First-principles data

ZrTiO2 [P321] was studied in AM05, where its unit cell volume equals 137.2 Å³ and its number of formula units Z equals 3.
Within PBEsol, RuNiCu5Al [Pmm2] is found to have a unit cell volume of 94.58 Å³ and a number of formula units Z of 1.
Al3BAs4 [P-43m] was studied in PBEsol, where its unit cell volume equals 163.3 Å³, its number of atoms in the cell equals 8 and its volume per atom equals 20.41 Å³.
rock-salt YS was studied in PBE, where its unit cell volume equals 168.8 Å³ and its number of atoms in the cell equals 8.
Within r2SCAN, PrGa2Al2 [I4/mmm] is found to have a unit cell volume (10 atoms) of 198.3 Å³ and a volume per atom of 19.83 Å³.
Within PBE, CaCu5-type Cu5Y is found to have a unit cell volume (6 atoms) of 90.84 Å³ and a volume per atom of 15.14 Å³.
Zn2GeSe3 [P3m1] was studied in rev-vdW-DF2, where its unit cell volume (6 atoms) equals 154.2 Å³.
Within r2SCAN+rVV10, InK2Cl4F [P4/mmm] is found to have a unit cell volume of 214.8 Å³, a number of formula units Z of 1 and a volume per atom of 26.85 Å³.
Ru2P2S [P-3m1] was studied in r2SCAN+rVV10, where its unit cell volume equals 75.30 Å³, its number of formula units Z equals 1 and its volume per atom equals 15.06 Å³.
PtNi5 [Cmmm] was studied in PBE, where its unit cell volume (12 atoms) equals 141.1 Å³.
the cesium actinium telluride CsAcTe2 [P63/mmc] was studied in HSE06, where its unit cell volume (Z = 2) equals 370.6 Å³.
FeNiAu2 intermetallic [P4mm] was studied in PET-OMat-S (machine-learned potential), where its unit cell volume equals 58.94 Å³, its number of atoms in the cell equals 4 and its volume per atom equals 14.74 Å³.
Within PBEsol, the chromium antimonide CrSb2 [I4/mcm] is found to have a unit cell volume of 232.8 Å³ and a number of atoms in the cell of 12.
Within r2SCAN0, the yttrium iron tungsten oxide Y16FeW7O48 [P1] is found to have a unit cell volume of 918.0 Å³ and a number of formula units Z of 1.
Within AM05, PbHgSeTe [R3m] is found to have a unit cell volume (hexagonal axes) of 341.3 Å³, a number of formula units Z of 3 and a volume per atom of 28.44 Å³.
Within LDA, the iron tungsten molybdenum sulfide Fe2WMoS8 [Imm2] is found to have a unit cell volume of 382.2 Å³ and a number of atoms in the cell of 24.
the cadmium oxide CdO [Fm-3m] was studied in LAK, where its unit cell volume equals 108.8 Å³ and its number of atoms in the cell equals 8.
the potassium iridium bromide K2IrBr5 [P4/mmm] was studied in LDA, where its unit cell volume equals 238.7 Å³, its number of atoms in the cell equals 8 and its volume per atom equals 29.84 Å³.
Al2Ga8AsP3Sb6 [P1] was studied in PET-MAD-S 1.6+D3(BJ) (machine-learned potential), where its unit cell volume equals 501.1 Å³ and its number of formula units Z equals 1.
Si3As4O12 [R3c] was studied in r2SCAN+rVV10, where its unit cell volume (hexagonal axes, 114 atoms) equals 1856 Å³.
Within r2SCAN+D3(BJ), AsSe2 [P21] is found to have a unit cell volume of 615.8 Å³ and a number of atoms in the cell of 24.
Within HSE06, inverse spinel Ga2MgO4 [Imma] is found to have a unit cell volume of 282.5 Å³ and a number of atoms in the cell of 28.
ScGa2 intermetallic [Cmmm] was studied in r2SCAN+rVV10, where its unit cell volume equals 209.5 Å³ and its number of atoms in the cell equals 12.
Zr4PbC2 [Cmcm] was studied in r2SCAN, where its unit cell volume equals 493.4 Å³ and its number of atoms in the cell equals 28.
corundum-type V2O3 [R-3c] was studied in revPBE, where its unit cell volume (hexagonal axes) equals 303.0 Å³ and its number of atoms in the cell equals 30.
Within r2SCAN, CoSiP [Pmn21] is found to have a unit cell volume (Z = 2) of 77.34 Å³.
Within r2SCAN+rVV10, Ta18As5Se4 [P4/nmm] is found to have a unit cell volume (54 atoms) of 979.0 Å³.
Within PBEsol, Fe2CoMn2Ni intermetallic [P4mm] (remark: doubtful) is found to have a unit cell volume of 61.96 Å³ and a number of atoms in the cell of 6.
Within PBE, TlNiO3 [R3c] is found to have a unit cell volume (hexagonal axes, Z = 6) of 334.2 Å³ and a volume per atom of 11.14 Å³.
Fe2Ni2Ir [Cmcm] was studied in r2SCAN, where its unit cell volume (20 atoms) equals 240.8 Å³.
GeSi3O8 [P-4m2] was studied in SevenNet-0 (machine-learned potential), where its unit cell volume equals 218.2 Å³ and its number of formula units Z equals 1.
Within revPBE0, CdB2SiO6 [R-3] is found to have a unit cell volume (hexagonal axes, 30 atoms) of 278.7 Å³.